DFT results

r2SCAN meta-GGA run on monoclinic intermetallic Nb5Au in C2/m, monoclinic finished: volume of the conventional unit cell (Z = 2) = 215.1 Å³
r2SCAN meta-GGA run on cubic intermetallic CuAl in P213, cubic finished: volume of the conventional unit cell (8 atoms) = 106.6 Å³
DFT (PBEsol) run on orthorhombic intermetallic PtAuAg2Zn4 in Pmmm, orthorhombic finished: volume of the conventional unit cell = 119.5 Å³, number of atoms in the cell = 8
r2SCAN meta-GGA run on tetragonal lanthanum manganese palladium arsenide La2MnPd4As3 in P-4m2, tetragonal finished: volume of the conventional unit cell = 196.2 Å³, number of formula units Z = 1
HISS run on A15 PtV3 finished: volume of the conventional unit cell = 107.4 Å³, number of formula units Z = 2
PET-MAD-S 1.6 (machine-learned potential) run on monoclinic barium platinum bismuth antimonide BaPt2BiSb in P21/m, monoclinic finished: volume of the conventional unit cell = 252.7 Å³, number of atoms in the cell = 10
PET-OMat-S (machine-learned potential) run on trigonal rubidium sodium zinc phosphide RbNaZn2P2 in P-3m1, trigonal finished: volume of the conventional unit cell = 142.0 Å³, number of formula units Z = 1
PET-OMat-S (machine-learned potential) run on rhombohedral intermetallic Sr3CaPt2Pd in R3m, rhombohedral finished: volume of the conventional unit cell (hexagonal axes) = 587.7 Å³, number of formula units Z = 3, volume per atom = 27.98 Å³
DFT (PBEsol) run on antifluorite sodium telluride finished: volume of the conventional unit cell = 379.1 Å³, number of formula units Z = 4
r2SCAN meta-GGA run on tetragonal intermetallic V8Ag in I4/mmm, tetragonal finished: volume of the conventional unit cell (18 atoms) = 247.3 Å³
r2SCAN meta-GGA run on CaSn2Se4F2 in P-3m1 finished: volume of the conventional unit cell (Z = 1) = 241.0 Å³
r2SCAN meta-GGA run on tetragonal intermetallic ZnGa5Bi in P4/mmm, tetragonal finished: volume of the conventional unit cell (7 atoms) = 142.3 Å³
PBE+U run on Cd6MnO8 in Fm-3m finished: volume of the conventional unit cell (Z = 4) = 834.0 Å³
SevenNet-0 (machine-learned potential) run on rhombohedral gadolinium scandium telluride GdScTe2 in R-3m, rhombohedral finished: volume of the conventional unit cell (hexagonal axes, Z = 3) = 334.3 Å³
HSE06 hybrid DFT run on orthorhombic Ca2K2IBr5 in Amm2, orthorhombic finished: volume of the conventional unit cell = 693.5 Å³, number of formula units Z = 2
DFT-LDA run on monoclinic YHSe2 in P21/m, monoclinic finished: volume of the conventional unit cell = 178.4 Å³, number of atoms in the cell = 8
r2SCAN+U+rVV10 run on Na2PbMnCl6 in R3 finished: volume of the conventional unit cell (hexagonal axes) = 758.1 Å³, number of atoms in the cell = 30, volume per atom = 25.27 Å³
DFT (PBEsol) run on tetragonal intermetallic TiNi4Al5 in P4/mmm, tetragonal finished: volume of the conventional unit cell (10 atoms) = 125.3 Å³
DFT (PBEsol) run on pyrochlore Zr2Lu2O7 finished: volume of the conventional unit cell (88 atoms) = 1108 Å³
r2SCAN meta-GGA run on monoclinic germanium arsenide (GeAs) in C2/m, monoclinic finished: volume of the conventional unit cell (Z = 12) = 652.1 Å³
r2SCAN meta-GGA run on ZrRuNiGa in F-43m finished: volume of the conventional unit cell = 236.3 Å³, number of atoms in the cell = 16
WC run on tetragonal cesium lead fluoride CsPb2F5 in I4/mmm, tetragonal finished: volume of the conventional unit cell = 303.9 Å³, number of formula units Z = 2
PET-OMat-S (machine-learned potential) run on Fe3Pt2Pd3Ni4 in P2/m finished: volume of the conventional unit cell (Z = 1) = 158.2 Å³
r2SCAN meta-GGA run on orthorhombic intermetallic LiNi3Cu3Sn in Amm2, orthorhombic finished: volume of the conventional unit cell (16 atoms) = 196.5 Å³